1. Y2Rh6P in Fm-3m: r2SCAN ħω_p (intraband, unscreened) 4.34 eV, lowest volume plasmon energy Ep 11.45 eV, solar absorptivity of the opaque material 43 %, visible light transmission (VLT) through a 10 nm film 20 %, mean imaginary part of the interband dielectric function from 800 to 2500 nm 24